Calculated properties

Task: estimate the r²SCAN result for trititanium pentaoxide [#12].
Answer: largest atomic moment 0.23 μB, magnetisation 0.00 T, size of the spin polarisation at Fermi level 0.00 % and lead of parallel spins over the best other order -4 meV per magnetic atom

Q: What does r²SCAN+rVV10 with dielectric-dependent hybrid r²SCAN band edges give for a cubic ZnS(110)/tetragonal ZnSiAs2(110) stack (remark: not checked against measurements)?
A: The valence offset (film less substrate) is -1.77 eV and the conduction offset (film less substrate) is 0.41 eV.

Task: estimate the r²SCAN result for Y5Mg4Cu [P4/mmm].
Answer: electrons per atom (filled shells, Y 4d) 2.4, band centre from the Fermi level (filled shells, Y 4d) -1.25 eV, electrons per atom (filled shells, Cu 3d) 9.7 and band centre from the Fermi level (filled shells, Cu 3d) -3.05 eV

Q: What does r²SCAN give for Zn3CrN4 [#31] (calculated at 300 K)?
A: The frequency below which heat is carried (50%) is 59 cm-1 and the frequency below which heat is carried (90%) is 105 cm-1.

Q: What does rVV10 give for a sheet of AlAsSiS [P3m1] (1 layer)?
A: The cleavage energy is 0.31 J/m².

Task: estimate the r²SCAN result for Cr2Zn9Ga3 [P-3m1].
Answer: mean spins with what they induce (Cr) 2.09 μB

Task: estimate the r²SCAN+rVV10 result for C12H10N2S2 [#4].
Answer: shear modulus 5.3 GPa, Young's modulus 13.8 GPa, Poisson ratio 0.29, density 1.46 g/cm³, hydrostatic bulk modulus 10.7 GPa and universal anisotropy index 2.6

Task: estimate the MACE-MPA-0 (machine-learned potential) result for Zn3CdHg2Se4Te2 [Cm].
Answer: transverse speed of sound in a polycrystal 1.622 km/s and elastic Debye temperature 176.1 K

Task: estimate the PET-MAD-S 1.6 (machine-learned potential) result for Fr3RbCu4 [Pmmm] (on the lattice of Fr3RbAu4).
Answer: shear modulus (Hill average) 4.96 GPa, Young's modulus (Hill average) 13.19 GPa, Poisson's ratio (Hill average) 0.331, longitudinal speed of sound in a polycrystal 1.923 km/s, transverse speed of sound in a polycrystal 0.968 km/s and elastic Debye temperature 94.82 K

Task: estimate the r²SCAN result for Co3Ru [#194].
Answer: plasma frequency 4.47 eV, rms Fermi velocity 2.90 ×10⁵ m/s, resistivity times mean free path 8.06 ×10⁻¹⁶ Ω m², lowest plasma frequency 4.40 eV, highest plasma frequency 4.61 eV and resistivity times mean free path along best axis 6.65 ×10⁻¹⁶ Ω m²

Task: estimate the Boltzmann equation in r²SCAN+rVV10, with Be's mass set to 118.7 result for chalcopyrite BeSnP2 (temperature: 300, grain: 20, mass of: Be, mass: 118.7).
Answer: mean lattice thermal conductivity in grains of 20 nm at 300 K by the Boltzmann equation in r2SCAN, with one element's mass changed 6.31 W/(m K)

Q: What does HSE06 give for the Mo 3d5/2 core level of WMo [Fd-3m]?
A: The binding energy from the Fermi level is 227.02 eV.

Task: estimate the HSE06 result for RbCoZrSe3 [P21/m].
Answer: calculated band gap 0.97 eV

Q: What does r²SCAN give for Mn5Ga2Si [#139]?
A: The calculated band gap is 0.00 eV.

Q: What does r²SCAN give for VFe11Si4 [#166]?
A: The plasma frequency is 2.67 eV, the rms Fermi velocity is 2.29 ×10⁵ m/s, the resistivity times mean free path is 17.6 ×10⁻¹⁶ Ω m², the lowest plasma frequency is 0.98 eV, the highest plasma frequency is 3.20 eV and the resistivity times mean free path along best axis is 12.5 ×10⁻¹⁶ Ω m².

Task: estimate the r²SCAN result for K2UOS3 [Immm].
Answer: formation energy -1.87 eV per atom